Computed values

| Crystal | Symmetry | Method | Result |
|---|---|---|---|
| Ac2 K2 S6 U1 | No. 12 | r2SCAN+rVV10 | shortest U–S bond length 2.70 Å; shortest Ac–S bond length 2.96 Å; shortest K–S bond length 3.22 Å |
| Ag1 Au6 Ba2 Si1 | No. 166 | r2SCAN meta-GGA | shortest Au–Si bond length 2.43 Å; shortest Ag–Au bond length 2.71 Å; shortest Ba–Au bond length 3.55 Å |
| AgTcF6 | R-3 | r2SCAN meta-GGA | shortest Tc–F bond length 1.90 Å; shortest Ag–F bond length 2.33 Å |
| Ga2 Ir7 Y3 | No. 166 | r2SCAN meta-GGA | shortest Ir–Ga bond length 2.52 Å; shortest Ir–Ir distance 2.61 Å; shortest Y–Ir bond length 3.08 Å; shortest Y–Ga bond length 3.14 Å |
| C7H7CuNO6 | No. 15 | r2SCAN+rVV10 | shortest H–O bond length 0.99 Å; shortest H–C bond length 1.08 Å; shortest C–O bond length 1.25 Å; shortest N–C bond length 1.34 Å; shortest C–C distance 1.39 Å; shortest Cu–O bond length 1.93 Å |
| Mg5 Sr1 Zn3 | No. 63 | r2SCAN meta-GGA | shortest Mg–Zn bond length 2.65 Å; shortest Sr–Zn bond length 3.51 Å |
| Ca2Ni21B6 | Fm-3m | r2SCAN meta-GGA | shortest Ni–B bond length 2.07 Å; shortest Ni–Ni distance 2.37 Å; shortest Ca–Ni bond length 2.52 Å |
| Mo1 V15 | No. 65 | r2SCAN meta-GGA | shortest V–V distance 2.57 Å; shortest V–Mo bond length 2.59 Å |
| Au1 Ba2 Ni2 | No. 71 | r2SCAN meta-GGA | shortest Ni–Ni distance 2.43 Å; shortest Ni–Au bond length 2.62 Å; shortest Ba–Ni bond length 3.16 Å |
| Br1 Cd1 S2 Sb1 | No. 12 | r2SCAN meta-GGA | shortest Sb–S bond length 2.48 Å; shortest Cd–S bond length 2.62 Å; shortest Cd–Br bond length 2.75 Å |
| B3 F1 O10 Pb6 | No. 57 | r2SCAN meta-GGA | shortest B–O bond length 1.36 Å; shortest Pb–O bond length 2.25 Å; shortest Pb–F bond length 2.39 Å |
| Cu2 Ir1 Sr1 | No. 160 | r2SCAN meta-GGA | shortest Ir–Cu bond length 2.47 Å; shortest Cu–Cu distance 2.50 Å; shortest Sr–Cu bond length 2.85 Å |
| Cs7 O6 Ta1 | No. 72 | r2SCAN+rVV10 | shortest Ta–O bond length 1.86 Å; shortest Cs–O bond length 2.87 Å |
| K1 Os1 P1 | No. 129 | r2SCAN+rVV10 | shortest Os–P bond length 2.34 Å; shortest K–P bond length 3.30 Å |
| Cd1 I4 In1 Rb1 | No. 11 | r2SCAN+rVV10 | shortest Cd–I bond length 2.76 Å; shortest In–I bond length 3.44 Å; shortest Rb–I bond length 3.60 Å |
| In1 Pt1 Zn1 | No. 216 | r2SCAN meta-GGA | shortest Pt–In bond length 2.67 Å; shortest Pt–Zn bond length 2.67 Å |
| As1 O3 Sr1 | No. 1 | r2SCAN meta-GGA | shortest As–O bond length 1.67 Å; shortest Sr–O bond length 2.46 Å |
| Ag10 Ga1 In6 | No. 162 | r2SCAN meta-GGA | shortest Ag–In bond length 2.82 Å; shortest Ag–Ag distance 2.92 Å; shortest In–Ga bond length 3.01 Å |
| Al2 Pd9 Sn1 | No. 123 | r2SCAN meta-GGA | shortest Pd–Al bond length 2.73 Å; shortest Pd–Pd distance 2.73 Å; shortest Pd–Sn bond length 2.78 Å |
| Al1 Hf3 Rh4 | No. 123 | r2SCAN meta-GGA | shortest Hf–Rh bond length 2.77 Å; shortest Rh–Al bond length 2.77 Å |
| C32H26CuN8O10 | No. 2 | r2SCAN+rVV10 | shortest N–H bond length 1.03 Å; shortest O–H bond length 1.07 Å; shortest C–H bond length 1.08 Å; shortest C–O bond length 1.23 Å; shortest C–N bond length 1.32 Å; shortest C–C distance 1.37 Å |
| Ca3 Ni6 Zn2 | No. 229 | r2SCAN meta-GGA | shortest Ni–Zn bond length 2.46 Å; shortest Ca–Ni bond length 2.76 Å |
| C1 Sb1 Ta3 | No. 63 | r2SCAN meta-GGA | shortest Ta–C bond length 2.12 Å; shortest Ta–Sb bond length 2.86 Å |
| C20H30N4O10 | No. 2 | r2SCAN+rVV10 | shortest H–O bond length 0.97 Å; shortest C–H bond length 1.08 Å; shortest C–O bond length 1.22 Å; shortest C–C distance 1.35 Å; shortest C–N bond length 1.36 Å |